{"compound": "GeIn2Te4", "space_group": "I-42m, no. 121", "method": "r²SCAN+rVV10", "unscreened plasma frequency [eV]": 0.27, "v_F,rms [×10⁵ m/s]": 2.33, "plasma frequency along the direction where it is lowest [eV]": 0.24, "largest intraband plasma frequency [eV]": 0.29}
{"compound": "As4Ga2MgSn", "space_group": "I-4, no. 82", "system": "wavelength: 670, thickness: 2500, diameter: 30, bias: 5, gap: HSE06, bands: semilocal", "method": "AMSET (on r²SCAN's bands)", "photodiode electron mobility μ_n [cm²/Vs]": 4350.8, "μ_p in the photodiode [cm²/Vs]": 219.7}
{"compound": "CaZnInBr5", "space_group": "C2/c", "method": "r²SCAN+rVV10", "absolute value of eQV_zz/h at the zinc nucleus [MHz]": 3.82, "highest nuclear quadrupole resonance frequency of zinc [MHz]": 1.13, "electric field gradient V_zz at In [×10²¹ V/m²]": 6.22, "EFG asymmetry (In)": 0.34, "absolute value of eQV_zz/h at the indium nucleus [MHz]": 116, "highest nuclear quadrupole resonance frequency of indium [MHz]": 19.2}
{"compound": "AsCuO4", "space_group": "C2/m, no. 12", "system": "O self-interstitial (O_i), atomic chemical potentials pinned by the products of host decomposition", "method": "r²SCAN+rVV10 with HSE06 band edges", "defect formation energy at the valence band maximum (q = +2) [eV]": 0.43, "defect formation energy at the valence band maximum (q = +1) [eV]": 0.29, "defect formation energy at the valence band maximum (q = 0) [eV]": 1.64, "defect formation energy at the valence band maximum (q = -1) [eV]": 3.81}
{"compound": "ordered Sr0.25Ca0.75Se2", "space_group": "P2, no. 3", "method": "HSE06", "calculated bandgap [eV]": 1.35}
{"compound": "B4O8Th", "space_group": "C2/c, no. 15", "method": "HSE06", "ε_∞": 3.46, "real part of the refractive index": 1.86, "optical anisotropy Δn": 0.036, "sub-gap reflectivity R": 0.090, "electronic polarizability volume [Å³ per formula unit]": 12.1}
{"compound": "AlPd2Sr", "space_group": "Pmmn, no. 59", "method": "r²SCAN", "atomic volume [Å³/atom]": 22.2}
{"compound": "As2Th", "space_group": "Pnma, no. 62", "method": "r²SCAN", "Th 6d PDOS per atom integrated over occupied states": 2.6, "Th 5f PDOS per atom integrated over occupied states": 0.6, "occupied Th 5f band center relative to the Fermi level [eV]": -1.83, "As 4s PDOS per atom integrated over occupied states": 1.6, "occupied As 4s band center relative to the Fermi level [eV]": -10.46, "As 4p PDOS per atom integrated over occupied states": 3.5}
{"compound": "Cu4InLa", "space_group": "F-43m, no. 216", "method": "r²SCAN", "hull distance [meV atom⁻¹]": 38, "E_coh [eV per atom]": 3.88, "mass density [g cm⁻³]": 8.45}
{"compound": "La3Au3Bi4", "space_group": "I-43d", "system": "Bi vacancy, in the growth that favours it most", "method": "r²SCAN+rVV10 with HSE06 band edges", "defect formation energy at the valence band maximum (q = +1) [eV]": 1.49, "defect formation energy at the valence band maximum (q = 0) [eV]": 1.97, "defect formation energy at the valence band maximum (q = -1) [eV]": 2.54, "defect formation energy at the valence band maximum (q = -2) [eV]": 3.35, "defect formation energy at the valence band maximum (q = -3) [eV]": 4.25}
{"compound": "IrNb14Ta", "space_group": "Cmmm, no. 65", "method": "r²SCAN", "bulk modulus K [GPa]": 187}
{"compound": "C9H20ClO3PV", "space_group": "P-1, no. 2", "method": "r²SCAN+rVV10", "hull distance [meV atom⁻¹]": 85, "E_coh [eV per atom]": 4.33, "mass density [g cm⁻³]": 1.58}
{"compound": "CeMgS3Tl", "space_group": "Pnma, no. 62", "method": "r²SCAN+rVV10", "onset of opposite-spin states below the top of the valence band [eV]": 1.16, "fully spin-polarised energy range at the bottom of the conduction band [eV]": 0.45}
{"compound": "CrWO4", "space_group": "P21/c", "method": "r²SCAN+U", "μ_Cr [μ_B]": 2.50, "μ_W [μ_B]": 0.52}
{"compound": "Fe2GaMoN", "space_group": "P4/mmm, no. 123", "method": "r²SCAN", "electric field gradient V_zz at Ga [×10²¹ V/m²]": 6.21, "EFG asymmetry (Ga)": 0.00, "absolute value of eQV_zz/h at the gallium nucleus [MHz]": 25.7, "highest nuclear quadrupole resonance frequency of gallium [MHz]": 12.8, "electric field gradient V_zz at N [×10²¹ V/m²]": -2.17, "EFG asymmetry (N)": 0.00}
{"compound": "Nb2Ta(001) surface", "space_group": "I4/mmm, no. 139", "system": "d_slab = 19.7 Å", "method": "MS-PBEl", "work function φ [eV]": 3.52}
{"compound": "Cs2F6Pt", "space_group": "P-3m1, no. 164", "method": "r²SCAN", "static dielectric constant": 5.7}
{"compound": "Li4PuTe8Y3", "space_group": "R-3m, no. 166", "method": "r²SCAN+rVV10", "magnetization M [Bohr magnetons per atom]": 0.31}
{"compound": "LaPt6Ga4", "space_group": "P-6m2", "method": "r²SCAN", "electronic DOS at the Fermi energy [per eV per atom]": 0.46}
{"compound": "IrZr3", "space_group": "Pm-3n, no. 223", "method": "vdW-DF3-opt2", "remark": "doubtful: it includes the strain energy of another functional's geometry", "E_form [eV per atom]": -0.47}
{"compound": "AcCsHgSe3", "space_group": "Cmcm, no. 63", "method": "r²SCAN+rVV10", "hull distance [meV atom⁻¹]": 0.0, "E_coh [eV per atom]": 3.76, "mass density [g cm⁻³]": 6.37, "formation enthalpy with spin-orbit coupling [eV per atom]": -1.520}
{"compound": "AsOYZn", "space_group": "P4/nmm, no. 129", "system": "substitutional Zr impurity at the Y site (Zr_Y)", "method": "r²SCAN with HSE06 band edges", "remark": "further charges may be stable", "(+/0) level relative to the valence band maximum [eV]": 1.14, "(+/0) level's depth below the conduction band minimum [eV]": 0.66}
{"compound": "F6RaSn(11-20) surface", "space_group": "R-3, no. 148", "system": "d_slab = 7.6 Å", "method": "PBEsol", "mean distance to the closest neighbouring atom [angstrom]": 2.075, "geometric slab thickness excluding atomic radii [angstrom]": 6.577, "shortest nearest-neighbor distance [angstrom]": 1.957}
{"compound": "AuNb6Rh", "space_group": "Pm-3, no. 200", "system": "substitutional Pt impurity at the Au site (Pt_Au), sublattice concentration 1/4", "method": "PBEsol", "N(E) within ~0.4 eV of E_F [states/eV per atom]": 1.021}
{"compound": "MoN5Zr3", "space_group": "P2_1/m, no. 11", "method": "r²SCAN", "calculated bandgap [eV]": 0.14}
{"compound": "ordered Mg0.2Cd0.8S(01-120) surface", "space_group": "R3m, no. 160", "system": "MgCd4S5-terminated, with MgCd4S5 beneath, from the bulk band edges", "method": "HSE06", "conduction band minimum below the vacuum level [eV]": 4.20}
{"compound": "In3Ir2Sr", "space_group": "Cmcm, no. 63", "method": "r²SCAN", "unscreened plasma frequency [eV]": 3.29, "v_F,rms [×10⁵ m/s]": 4.52, "interconnect figure of merit ρλ [×10⁻¹⁶ Ω m²]": 22.8, "plasma frequency along the direction where it is lowest [eV]": 2.78, "largest intraband plasma frequency [eV]": 3.76, "ρλ product along the best axis [×10⁻¹⁶ Ω m²]": 18.0}
{"compound": "Ca2Pd4SnSb3", "space_group": "P-4m2", "method": "r²SCAN", "remark": "metallic, and in good metals electrons carry most of the heat", "B/G ratio": 5.13, "P-wave velocity V_P [km/s]": 3.83, "transverse sound velocity [km/s]": 1.51, "average sound velocity [km/s]": 1.71, "Debye characteristic temperature [K]": 180, "amorphous limit of the lattice thermal conductivity [W/mK]": 0.48}
{"compound": "LaO6SbTi", "space_group": "P312, no. 149", "method": "r²SCAN", "remark": "signs depend on the cell's orientation", "piezoelectric strain coefficient d14 [pC/N]": -4.9, "piezoelectric strain coefficient d22 [pC/N]": -0.2}
{"compound": "AcPt2Sr", "space_group": "Amm2, no. 38", "method": "r²SCAN", "unscreened Drude plasma frequency ħω_p [eV]": 4.20, "minimum Drude plasma frequency over polarization directions [eV]": 3.84, "lowest bulk plasmon energy [eV]": 6.85, "fraction of incident sunlight absorbed by an opaque specimen [%]": 52, "luminous transmittance of a 10 nm thick film [%]": 29, "bandwidth of hyperbolic dispersion [eV]": 0.00}
{"compound": "CsScMnBr6", "space_group": "P312", "system": "Cl substituting for Br, 16.7% Cl", "method": "r²SCAN0", "calculated maximum gap around the Fermi energy [eV]": 5.268, "calculated electronic gap between occupied and empty levels [eV]": 5.268, "net magnetic moment of the simulation cell (spin only) [μ_B]": 5, "max. atomic spin moment m_s [μ_B]": 4.612}
{"compound": "BFO", "space_group": "Pca2_1, no. 29", "method": "HSE06", "calculated minimum direct band gap [eV]": 11.19}